titanium oxide (Ti6O) [#162] by DFT-r2SCAN -> rms electron speed at E_F 0.26 ×10⁶ m/s, logarithmic average phonon frequency ω_log 21 meV, Allen–Dynes root-mean-square phonon frequency ω_2 24 meV, Eliashberg function moment 2∫ω α²F(ω) dω 250 meV², phonon energy at which the cumulative electron-phonon coupling λ(ω) reaches half its total 21 meV, energy of the highest-frequency phonon mode 63 meV